[MACE-MPA-0 (machine-learned potential)] In2AlGaO4 (C2): formation energy from the elements = -1.75 eV/atom
[BLYP] CuAu-type NbIr: formation energy from the elements = -0.57 eV/atom
[r2SCAN] Zr3Sb (zirconium antimonide) (I-4): formation energy from the elements = -0.58 eV/atom
[r2SCAN+rVV10] wurtzite-derived zinc silicon nitride: formation energy from the elements = -1.02 eV/atom
[r2SCAN] intermetallic TiGaAl2 (I4/mmm): formation energy from the elements = -0.44 eV/atom
[r2SCAN] ScOsGe (scandium osmium germanide) (P-62m): formation energy from the elements = -0.69 eV/atom
[r2SCAN] intermetallic Pt5Sn2 (P4/mmm): formation energy from the elements = -0.39 eV/atom
[r2SCAN+rVV10] C5H6AgClN4O6 (P-1): formation energy from the elements = -0.26 eV/atom
[HSE06+D3] AgSbTe3 (C2): formation energy from the elements = -0.07 eV/atom
[r2SCAN] intermetallic ZrNi9Zn2 (R-3m): formation energy from the elements = -0.15 eV/atom
[LDA] NaCaSb (sodium calcium antimonide) (F-43m): formation energy from the elements = -0.82 eV/atom
[revTPSS] MgZn2-type TiZn2: formation energy from the elements = -0.24 eV/atom
[PBEsol] BeHg4Se5 (I-4): formation energy from the elements = -0.31 eV/atom
[LDA] Ag2BrI (P42cm) (remark: doubtful: it includes the strain energy of another functional's geometry): formation energy from the elements = -0.33 eV/atom
[rVV10] AlB2-type tantalum diboride (P6/mmm): formation energy from the elements = -0.57 eV/atom [lab value: formation enthalpy -50 kcal/mol, or -0.723 eV/atom (298 K)]
[r2SCAN+rVV10] Cs2CaSn2S4 (cesium calcium tin sulfide) (C2/m): formation energy from the elements = -1.30 eV/atom